[PET-MAD-S 1.6 (machine-learned potential)] RbCaAt3 [P6_3/mmc]: unit cell volume (Z = 2) = 487.8 Å³
[DFT-PBEsol] Li8GeO6 [P63cm]: unit cell volume = 282.0 Å³, number of atoms in the cell = 30